When Ag3Cu2Y3 in #189 is calculated with r²SCAN, the EFG tensor eigenvalue Vzz for Ag is 12.5 ×10²¹ V/m² and the Ag quadrupolar asymmetry parameter ηQ is 0.05. We ran LDA on TaMnO2F4 in P4/mmm (1 + 1 superlattice) and found that its net spin moment is 0.48 Bohr magnetons per atom. We ran r²SCAN on Ir at infinite dilution in C40 vanadium disilicide in #181 (remark: it replaces V; with a chemical potential of -1.39 eV for the replaced atom) and found that its enthalpy of dissolution of the solute from its elemental form is -0.90 eV. We ran r2SCAN+U+rVV10 on F2NiO6S2 in #147 and found that its EFG tensor eigenvalue Vzz for Ni is -0.28 ×10²¹ V/m², its Ni quadrupolar asymmetry parameter ηQ is 0.00, its Ni NQCC (absolute value) is 1.09 MHz, its highest zero-field quadrupole resonance frequency of the Ni nuclei is 0.545 MHz, its EFG tensor eigenvalue Vzz for S is 7.79 ×10²¹ V/m² and its S quadrupolar asymmetry parameter ηQ is 0.00. When Cu5Pt6Sc in #10 is calculated with r²SCAN, the scandium 3d density of states at the Fermi energy per eV per scandium atom is 0.18, the platinum 5d density of states at the Fermi energy per eV per platinum atom is 0.33 and the copper 3d density of states at the Fermi energy per eV per copper atom is 0.19. When BiIrMg2O8 in #65 (T = 300 K) is calculated with r²SCAN, the median group velocity vg of the heat carriers in the most thermally resistive direction is 1.9 km s⁻¹ and the median relaxation time τ of the heat carriers in the most thermally resistive direction is 21 ps. We ran r2SCAN shifted to the HSE06 gap on Nb4O15Sr5 in #165 and found that its energy at which direct absorption first reaches 1 per micrometre is 4.58 eV, its calculated onset–gap separation (E_onset − E_gap) is 0.19 eV, its energy at which direct absorption first reaches 10 per micrometre is 4.93 eV, its direct absorption coefficient at 589 nm is 0.00 per μm and its photovoltaic efficiency limit of a 0.5 μm film from direct optical transitions is 0.0 %. We ran HSE on CdLaScZn in #119 (in the MgLaScCd lattice) and found that its lowest optical phonon frequency at Γ (imaginary shown as negative) is 79.05 cm-1. We ran HSE06 + spin-orbit coupling on free carriers (electrons) in Br2F10Ge in #14 and found that its S at carrier concentration 1e+18 cm⁻³ and T = 900 K is -721 μV K⁻¹, its S at carrier concentration 1e+19 cm⁻³ and T = 900 K is -523 μV K⁻¹, its S at carrier concentration 1e+20 cm⁻³ and T = 900 K is -326 μV K⁻¹ and its S at carrier concentration 1e+21 cm⁻³ and T = 900 K is -138 μV K⁻¹. We ran r²SCAN on TiW5 in Cmmm and found that its nearest-neighbour W–W distance is 2.73 angstrom and its Ti–W nearest-neighbor distance is 2.74 angstrom. When Cd2K2O6Te in #12 is calculated with r²SCAN, the E above hull is 0.0 meV per atom, the atomisation energy per atom is 3.59 eV atom⁻¹, the mass per unit volume is 5.06 g/cm^3 and the heat of formation with spin-orbit effects included is -1.480 eV atom⁻¹. We ran r²SCAN on KSe8V5 in #12 (remark: the magnetic order is undecided) and found that its net spin moment is 0.14 Bohr magnetons per atom. We ran HSE on ordered NaCd0.5Zn1.5Al0.5Ga0.5Se4 in #1 and found that its formation energy from the elements is -0.94 eV atom⁻¹. When KBe2(BO3)F2 in R-3c (at 300 K) is calculated with r²SCAN, the v_median of heat carriers along the axis of largest κ is 3.2 km s⁻¹ and the median heat-carrier lifetime in the most thermally conductive direction is 1.1 ps. When O5Pu2 in #15 is calculated with r²SCAN, the effective mass of electrons along the crystallographic c axis is 2.2 mₑ, the effective mass of electrons normal to the (100) plane is 14 mₑ and the electron effective mass me* along the b direction is 25 mₑ. We ran HSE on C12H12Br2CdN4O6 in #43 and found that its calculated Eg is 2.87 eV.